Simulation summary

Compound & Space group & Case & Theory & Conduction-band effective mass [m_0] & experiment \\
\hline
triclinic C6H6BrCdNO3 & P-1 & - & r2SCAN+rVV10 & 4.90 & - \\
trigonal CdCl6NaSc & P3 & - & BLYP & 2.36 & - \\
high quartz (O2Si) & - & - & GLLB-SC & 0.57 & O2Si (amorphous): electron mass 0.5 m_e (film, tunnelling effective mass, thermally grown thin oxide, Fowler-Nordheim tunnelling) \\
trigonal Cd6S2Se3Te & P31m & - & HISS & 0.14 & - \\
orthorhombic O6UY2 & Immm & - & r2SCAN & 3.70 & - \\
cubic O3SnSr & - & - & r2SCAN, without spin-orbit coupling, over all directions & 0.23 & - \\
CdHgZn3Se5 & Imm2 & +2% biaxial strain in the (001) plane & PBEsol & 0.04 & - \\
tetragonal La2Nb2O9Pb & I4/mmm & - & r2SCAN & 0.47 & - \\